Calculated properties

[r²SCAN] CdPb2Se4Zn (space group Pmmm): volume of the unit cell = 203.3 Å³, number of formula units Z = 1, volume per atom = 25.42 Å³